Q: What does DFT (r2SCAN) give for a (101)-oriented surface of BaF4 (space group P2_1/m, #11) (top layer 0.5 F (out of 2 F), then 1.5 F (out of 2 F) and Ba, from the bulk band edges)?
A: The VBM depth below vacuum is 8.3 eV.

Task: estimate the r2SCAN+rVV10 result for Y6Au2TeSe3 (space group C2/m).
Answer: ⟨q_Bader⟩(Y) 1.74 e, ⟨q_Bader⟩(Au) -2.13 e, ⟨q_Bader⟩(Te) -1.49 e and ⟨q_Bader⟩(Se) -1.57 e

Task: estimate the r2SCAN+rVV10 result for La4Bi2PTe (space group P2/m, #10).
Answer: calculated Eg 0.0 eV

Q: What does DFT (r2SCAN) give for ScTaFeRu (space group F-43m, #216)?
A: The E_f is -0.3 eV per atom.

Q: What does r2SCAN+rVV10 give for Y8Pt3AsTe4 (space group R-3m, #166)?
A: The reflectance trough wavelength is 690 nm and the R at the reflectance dip is 17 %.

Q: What does DFT (LDA) give for MgTaPtAu (space group P4mm, #99) (remark: doubtful: it includes the strain energy of another functional's geometry)?
A: The E_f is -0.5 eV per atom.

Q: What does DFT (r2SCAN) give for TaNb2Co2Al7 (space group Cm) (+1.5% uniaxial strain along [010])?
A: The average volume per atom is 15 A^3/atom.

Task: estimate the r2SCAN+rVV10 result for SrIn2S4 (space group Cccm, #66) (evaluated at temperature T = 300 K).
Answer: median vg (heat carriers, highest-κ direction) 1.8 km s⁻¹ and median relaxation time of heat-carrying phonons along the highest-κ direction 14 ps